According to DFT (r2SCAN), Rh2Pt6Cu [C2/m] has a μ_Rh of 0.86 μ_B and a μ_Cu of 0.08 μ_B.
According to PET-OMAD-S (machine-learned potential), ordered Mg$_{0.2}$Zn$_{0.8}$Se$_{0.8}$Te$_{0.2}$ [Cm, No. 8] has a lowest zone-centre optic mode frequency (negative when imaginary) of 48.62 cm^-1.
At the r²SCAN+U level, Li$_4$Mn$_3$Fe$_3$Sb$_2$O$_{16}$ [P1, No. 1] shows a magnetic moment of 0.11 μB per atom.
At the hybrid DFT (HSE06) level, SrCa$_3$Mn$_3$TiO$_{12}$ [Amm2, No. 38] shows a size of the largest magnetic moment inside any manganese atomic sphere of 2.52 μ_B.
According to DFT (r2SCAN), silver cobalt sulfide (AgCoS$_2$) [P6$_3$/mmc, No. 194] has an average phonon frequency of the Ag atoms of 84 cm^-1, an average phonon frequency of the Co atoms of 271 cm^-1 and an average phonon frequency of the S atoms of 316 cm^-1.
According to DFT-PBEsol, Ni4InGe3 [Im-3m] has a Voigt-Reuss-Hill Poisson ratio ν$_{VRH}$ of 0.423, an isotropic aggregate V$_P$ of 4.464 km/s, a polycrystalline shear wave velocity of 1.635 km/s and a Debye temperature Θ$_D$ from the average sound velocity of 233.9 K.
According to DFT (r2SCAN), ordered Sr$_{0.5}$Ca$_{0.5}$CO$_3$ [Pmc2$_1$, No. 26] has a √⟨u_a²⟩ of C at 298 K of 0.088 Å, a √⟨u_b²⟩ of C at 298 K of 0.085 Å, an rms displacement of C along c at 298 K of 0.089 Å, a √⟨u_a²⟩ of O at 298 K of 0.109 Å, a √⟨u_b²⟩ of O at 298 K of 0.104 Å and an rms displacement of O along c at 298 K of 0.123 Å.
At the r²SCAN+rVV10 level, Fm-3m Ir(100) on I4/mmm Ba2ZnN2(001), fit 2 (remark: this method failed a lab check: work of separation) shows a work per unit area to separate the interface into two free surfaces of 1.46 J/m^2.
According to DFT (r2SCAN), In$_3$Al$_3$Sb$_2$As$_4$ [P3m1, No. 156] (remark: without LO-TO splitting) has a highest Γ-point phonon frequency of 368 cm^-1.
At the hybrid DFT (HSE06) level, Ca2ScZrO6 [P21/c] shows a calculated band-gap energy of 0.00 eV.
At the r²SCAN+rVV10 level, Bi3S4 [C2/m] shows a ħω_p of 2.71 eV, an RMS Fermi velocity of 5.09 ×10⁵ m/s, a resistivity–mean free path product (ρλ) of 36.4 ×10⁻¹⁶ Ω m², a minimum plasma frequency of 1.39 eV, a largest principal plasma frequency of 3.31 eV and a resistivity–mean free path product along the best axis of 23.8 ×10⁻¹⁶ Ω m².
According to DFT (r2SCAN), zirconium palladium arsenide (ZrPdAs) [P$\bar{6}$2m, No. 189] has an unscreened Drude plasma frequency ħω_p of 2.63 eV, a lowest principal unscreened plasma frequency of 2.17 eV, an energy of the lowest plasmon mode of 18.57 eV, a fraction of incident sunlight absorbed by an opaque specimen of 51 %, a visible light transmittance of a 10 nm film of 24 % and a width of the photon-energy range with hyperbolic dispersion of 0.00 eV.
At the r²SCAN+rVV10 level, Im-3m Ta(110) on I-42d AgInS2(101) (remark: this method failed a lab check: work of separation) shows a work per unit area to separate the interface into two free surfaces of 3.05 J/m^2.
At the r²SCAN+D3(BJ) level, Zn6S5Se [P31m] shows a calculated band-gap energy of 2.67 eV.
According to r²SCAN with HSE06 band edges, Li at an interstitial site in type-II clathrate germanium has a transition level ε(0/+) measured from the VBM of 1.40 eV and a donor ionization energy (0/+) of 0.02 eV.
At the DFT (r2SCAN) level, ordered Ba$_{0.25}$Sr$_{0.5}$Ca$_{0.25}$Ir [Pm, No. 6] (superlattice period 1 + 1) shows a crystallographic density D$_x$ of 8.374 g/cm³, an average nearest-neighbor distance of 2.717 Å, an a of 5.651 Å, a b lattice parameter of 4.556 Å, a c-axis length of 8.641 Å and a conventional unit cell angle β of 91.70 degrees.
At the DFT (r2SCAN) level, a neutral W vacancy in W2As3 [C2/m] (site 4i at 0.25 0 0.13, W-rich) shows an energy of formation of 1.75 eV.
At the DFT-PBEsol level, Rb2CN2 [C2/m] shows a lowest zone-centre optic mode frequency (negative when imaginary) of 55.38 cm^-1, an ε$_∞$ (isotropic average) of 2.888 and a long-wavelength refractive index n$_∞$ averaged over polarisation directions of 1.699.
According to DFT (r2SCAN), the (100) surface of Ta3Ni2Si [Fd-3m] (ending in 2 Si over 2 Ni and, on the other side, ending in 2 Ni over Ta) has an averaged surface energy E$_{surf}$ of 2.88 J/m^2 and an azimuthally averaged mean surface stress (tensile > 0) of 3.6 N/m.
At the DFT (r2SCAN) level, Fe$_4$Ni$_7$Ir intermetallic [P$\bar{1}$, No. 2] shows a N(E$_F$) of 0.76 per eV per atom.
At the MACE-MPA-0 (machine-learned potential) level, Na$_2$Li$_2$TiS$_2$O$_2$ [C2/m, No. 12] (remark: without LO-TO splitting) shows a highest Γ-point phonon frequency of 537 cm^-1.
According to DFT (r2SCAN), Ti$_3$NTe [Cmcm, No. 63] has a ΔH$_f$ of -1.09 eV/atom.
At the DFT (r2SCAN) level, KH$_2$C$_{10}$O$_8$S$_4$ [P$\bar{1}$, No. 2] shows a N(E$_F$) of 0.10 per eV per atom.
At the r²SCAN+rVV10 level, a self-localized electron in ordered Mg$_{0.5}$Hg$_{0.5}$SnAs$_2$ [I$\bar{4}$, No. 82] (remark: no self-trapped carrier was found) shows an E$_{trap}$ of 0.00 eV.